Calculated properties

According to Stillinger-Weber (force field), wurtzite ZnSe has a cell volume (4 atoms) of 91.09 Å³.
According to DFT-PBEsol, InCu3O2 [Cmce, no. 64] has a cell volume of 372.6 Å³ and a number of formula units Z of 4.
At the DFT-PBEsol level, Cu2GaAlS4 [Fmm2, no. 42] shows a cell volume of 580.9 Å³, a number of atoms in the cell of 32 and a volume per atom of 18.15 Å³.
At the DFT-PBEsol level, MnFe3 [P4/mmm] shows a cell volume (Z = 1) of 43.15 Å³.